Calculated properties

We ran PBE+D3 on CdSnO3 (space group Pnma) and found that its volume of the conventional unit cell (Z = 4) is 253.9 Å³.

When AgSbF6 (space group No. 148) is calculated with r2SCAN+rVV10, the volume of the conventional unit cell (hexagonal axes, 24 atoms) is 356.4 Å³.

When Ti47MnIn16 (space group No. 8) is calculated with r²SCAN, the volume of the conventional unit cell (Z = 2) is 2331 Å³ and the volume per atom is 18.21 Å³.

When WAlS4 (space group No. 12) is calculated with GGA-PBEsol, the volume of the conventional unit cell is 424.0 Å³ and the number of formula units Z is 4.

When PdNi2AgSn2 (space group No. 65) is calculated with BEEF-vdW, the volume of the conventional unit cell (12 atoms) is 226.4 Å³.

When CuAgIn4Sn4 (space group Amm2) is calculated with HSE, the volume of the conventional unit cell is 484.5 Å³, the number of atoms in the cell is 20 and the volume per atom is 24.22 Å³.

When BaSrCa2Sb2O (space group No. 44) is calculated with MACE-MPA-0 (machine-learned potential), the volume of the conventional unit cell (14 atoms) is 419.9 Å³ and the volume per atom is 29.99 Å³.

When TiOsIrAl (space group No. 216) is calculated with r²SCAN, the volume of the conventional unit cell is 224.9 Å³ and the number of formula units Z is 4.

We ran PET-OMAD-S (machine-learned potential) on Ir5Sn7 (space group No. 107) and found that its volume of the conventional unit cell is 472.4 Å³ and its number of atoms in the cell is 24.

When Al2GaP3 (space group No. 71) is calculated with r²SCAN, the volume of the conventional unit cell (12 atoms) is 195.8 Å³.

When Nb3CN2 (space group No. 59) is calculated with GGA-PBE, the volume of the conventional unit cell is 131.7 Å³ and the number of atoms in the cell is 12.

When Al2NP (space group P-4m2) is calculated with r²SCAN, the volume of the conventional unit cell (Z = 1) is 59.21 Å³ and the volume per atom is 14.80 Å³.

When PbO (space group Fm-3m) is calculated with SevenNet-l3i5 (machine-learned potential), the volume of the conventional unit cell is 145.3 Å³, the number of formula units Z is 4 and the volume per atom is 18.17 Å³.

We ran r²SCAN on Sc3Fe2Zn (space group No. 123) and found that its volume of the conventional unit cell (6 atoms) is 105.3 Å³.

When ZrSe5 (space group No. 63) is calculated with r2SCAN+D3(BJ), the volume of the conventional unit cell (24 atoms) is 629.9 Å³.

We ran r²SCAN on CsH2N (space group Cm) and found that its volume of the conventional unit cell (Z = 2) is 150.0 Å³ and its volume per atom is 18.75 Å³.

We ran GGA-PBEsol on MnTiSb2 (space group No. 164) and found that its volume of the conventional unit cell is 80.10 Å³ and its number of formula units Z is 1.

When wolframite-type MnMoO4 is calculated with r2SCANh, the volume of the conventional unit cell is 135.2 Å³ and the number of atoms in the cell is 12.

When GeN (space group P-3m1) is calculated with r2SCAN+rVV10, the volume of the conventional unit cell is 54.16 Å³ and the number of formula units Z is 2.

We ran PET-OMat-S (machine-learned potential) on Ta3V2Ni (space group No. 65) and found that its volume of the conventional unit cell is 184.5 Å³ and its number of atoms in the cell is 12.

When R8 Si (space group No. 148) is calculated with modified Tersoff (force field) (remark: doubtful: it relaxed to a cell whose proportions differ from the given one's by over 8%), the volume of the conventional unit cell (hexagonal axes) is 427.0 Å³ and the number of atoms in the cell is 24.

We ran PET-OMat-S (machine-learned potential) on TaNbMo2 (space group No. 12) and found that its volume of the conventional unit cell (8 atoms) is 135.4 Å³.

We ran MACE-MPA-0 (machine-learned potential) on B20 NiSi (space group No. 198) and found that its volume of the conventional unit cell is 89.61 Å³ and its number of formula units Z is 4.

When Ga3TiO6 (space group Cmcm) is calculated with r2SCAN+U, the volume of the conventional unit cell is 1003 Å³, the number of formula units Z is 8 and the volume per atom is 12.54 Å³.

We ran r²SCAN on LiNb2O4 (space group No. 58) and found that its volume of the conventional unit cell (14 atoms) is 156.7 Å³.

We ran GGA-PBEsol on Fe2CoB2 (space group No. 10) and found that its volume of the conventional unit cell (5 atoms) is 42.12 Å³ and its volume per atom is 8.423 Å³.

We ran PET-OMAD-S (machine-learned potential) on InScO3 (space group No. 194) and found that its volume of the conventional unit cell (10 atoms) is 127.4 Å³ and its volume per atom is 12.74 Å³.

We ran GGA-PBEsol on HfZrMn3Ge4 (space group No. 42) and found that its volume of the conventional unit cell is 536.4 Å³ and its number of formula units Z is 4.

We ran GGA-PBEsol on SiGeO4 (space group No. 109) and found that its volume of the conventional unit cell is 207.1 Å³ and its number of formula units Z is 4.

When Mg2CdZn2Te5 (space group No. 160) is calculated with HSE, the volume of the conventional unit cell (hexagonal axes, 30 atoms) is 964.1 Å³ and the volume per atom is 32.14 Å³.

We ran GGA-PBEsol on Sb2Al2P3As (space group No. 156) and found that its volume of the conventional unit cell (8 atoms) is 199.8 Å³.

When Sr4VFe8O17 (space group No. 5) is calculated with PBE+U, the volume of the conventional unit cell (60 atoms) is 782.4 Å³.